Calculated properties

[vdW-DF-C09] LiSrN [#131]: unit cell volume = 107.3 Å³, number of formula units Z = 2
[DFT (r2SCAN)] Pb3Nb2O8 [#166]: unit cell volume (hexagonal axes) = 631.9 Å³, number of atoms in the cell = 39, volume per atom = 16.20 Å³
[r2SCAN+rVV10] C20H12Cl4N2 [#14]: unit cell volume (76 atoms) = 890.7 Å³, volume per atom = 11.72 Å³
[rev-vdW-DF2] Ge2P2Te5 [#164]: unit cell volume = 236.5 Å³, number of formula units Z = 1
[GFN1-xTB (tight binding)] In3Ga2AlP6 [#156]: unit cell volume = 287.8 Å³, number of formula units Z = 1, volume per atom = 23.99 Å³
[PET-MAD-S 1.6 (machine-learned potential)] Cu4Cl3Br [#123]: unit cell volume = 134.6 Å³, number of formula units Z = 1
[PET-OMat-S (machine-learned potential)] Np2S5 [#137]: unit cell volume = 272.6 Å³, number of atoms in the cell = 14
[DFT-PBEsol] Na2MnCoAs2 [#115] (remark: doubtful): unit cell volume (6 atoms) = 105.6 Å³
[DFT-PBE] AgPN2 [#122]: unit cell volume (16 atoms) = 181.2 Å³
[DFT-PBEsol] ordered Ga0.8Al0.2P0.6As0.4 [#8]: unit cell volume (20 atoms) = 422.9 Å³
[r2SCAN+rVV10] α-AgGaO2 [R-3m]: unit cell volume (hexagonal axes, Z = 3) = 142.1 Å³
[AM05] Pb2SSe [I41/amd]: unit cell volume = 435.5 Å³, number of formula units Z = 4, volume per atom = 27.22 Å³
[MACE-MPA-0 (machine-learned potential)] La4AlIn3O4 [#107]: unit cell volume = 561.6 Å³, number of formula units Z = 2
[PET-OMat-S (machine-learned potential)] L10 NiPd [P4/mmm]: unit cell volume (2 atoms) = 26.35 Å³, volume per atom = 13.17 Å³
[DFT-PBEsol] VMoSi2 [Pmmm]: unit cell volume (Z = 1) = 53.64 Å³
[MACE-MPA-0 (machine-learned potential)] ZrSc7Si [#42]: unit cell volume (Z = 4) = 801.6 Å³
[DFT (r2SCAN)] Ra2YMoO6 [#225]: unit cell volume (Z = 4) = 608.6 Å³
[DFT (r2SCAN)] Ba7CdTa32O88 [#149]: unit cell volume = 1710 Å³, number of formula units Z = 1
[DFT (LDA)] Sc2Os3Al [#194]: unit cell volume (Z = 2) = 190.4 Å³
[DFT (r2SCAN)] BaZnSi [#194]: unit cell volume = 161.3 Å³, number of formula units Z = 2
[r2SCAN+U] TlCa7YCu7F32 [#3]: unit cell volume = 656.2 Å³, number of formula units Z = 1, volume per atom = 13.67 Å³
[MACE-MPA-0 (machine-learned potential)] ordered Al0.25In0.5Ga0.25Te0.5Se0.5 [#5]: unit cell volume (16 atoms) = 501.5 Å³
[DFT (r2SCAN)] Sc2InAgSe4 [P2/m]: unit cell volume = 189.6 Å³, number of atoms in the cell = 8, volume per atom = 23.70 Å³
[DFT-PBEsol] SnSi4 [#166]: unit cell volume (hexagonal axes) = 678.6 Å³, number of formula units Z = 6